Task: estimate the r2SCAN+U fit to orders, Monte Carlo result for rhombohedral FeF₃ (transition: Néel).
Answer: Néel temperature from energy mapping 375 K
Experiment gives it a Néel temperature of 362 K (VF3 type, canted antiferromagnet, onset of weak ferromagnetism, magnetic measurement).